Formula & Space group & Functional & Result \\
\hline
KWN2 & I-42d & DFT (r2SCAN) & conventional cell volume (Z = 4) 297.0 Å³ \\
RbHg2GaTe4 & I222 & DFT (LDA) & volume of the conventional unit cell 536.9 Å³; number of formula units Z 2 \\
tetragonal barium tetrafluorostannate & - & PBE+D3(BJ) & conventional cell volume (12 atoms) 210.1 Å³ \\
ZrCu3 & P63/mmc & EAM (force field) & volume of the conventional unit cell 123.0 Å³; number of formula units Z 2 \\
HfMnAu6 & C2/m & DFT-PBEsol & unit cell volume 272.0 Å³; number of atoms in the cell 16; volume per atom 17.00 Å³ \\
Li$_2$SrTaNbO$_7$ & Cmcm & SevenNet-l3i5 (machine-learned potential) & unit cell volume (Z = 4) 592.0 Å³ \\
In3Ge3Te5 & P1 & r2SCAN+rVV10 & volume of the unit cell (Z = 2) 714.8 Å³ \\
Ba$_4$Li$_3$AgCu$_4$As$_8$ & I$\bar{4}$2m & DFT (r2SCAN) & volume of the unit cell (Z = 2) 841.9 Å³; volume per atom 21.05 Å³ \\
NdZn$_{11}$ & I4$_1$/amd & DFT (r2SCAN) & unit cell volume 744.0 Å³; number of atoms in the cell 48 \\
La$_6$FeBi$_2$ & P$\bar{6}$2m & PET-OMat-S (machine-learned potential) & volume of the unit cell 283.5 Å³; number of formula units Z 1 \\
bcc indium & - & PET-OMat-S (machine-learned potential) & unit cell volume 55.31 Å³; number of atoms in the cell 2 \\
ZnSnO$_2$ & Pca2$_1$ & r2SCAN+rVV10 & unit cell volume 252.5 Å³; number of formula units Z 4 \\
calcium metavanadate & C2/m & r2SCAN+U & unit-cell volume 255.2 Å³; number of atoms in the cell 18; volume per atom 14.18 Å³ \\
Ni$_2$AlSi & P2$_1$ & DFT-PBE & cell volume V (8 atoms) 94.72 Å³ \\
Ba2YCrO6 & Fm-3m & r2SCAN+U & unit cell volume 556.0 Å³; number of atoms in the cell 40 \\
NbMoS$_4$ & P$\bar{6}$m2 & PBE+D3(BJ) & conventional cell volume 107.9 Å³; number of atoms in the cell 6; volume per atom 17.99 Å³ \\
TmHfF$_7$ & P2$_1$ & DFT (r2SCAN) & unit cell volume (18 atoms) 266.6 Å³ \\
NiGaO$_3$ & P6$_3$/mmc & DFT (r2SCAN) & unit cell volume 99.08 Å³; number of atoms in the cell 10 \\
Ga$_8$P$_7$Sb & I$\bar{4}$2m & DFT-PBEsol & unit cell volume (32 atoms) 671.8 Å³; volume per atom 20.99 Å³ \\
RbSnP & R3m & DFT (LDA) & unit cell volume (hexagonal axes) 266.8 Å³; number of atoms in the cell 9; volume per atom 29.64 Å³ \\
NbZr2C & Cmcm & HSEsol & volume of the unit cell 259.3 Å³; number of formula units Z 4 \\
LaNiGa & P4/nmm & DFT-PBEsol & unit cell volume (Z = 2) 114.8 Å³; volume per atom 19.13 Å³ \\
Mg$_3$ZnSi$_4$As$_8$ & P1 & MACE-MPA-0+D3(BJ) (machine-learned potential) & cell volume 367.8 Å³; number of formula units Z 1 \\
BaSc$_2$Zn$_2$ & Cmmm & HSE12s & conventional cell volume (Z = 2) 278.3 Å³ \\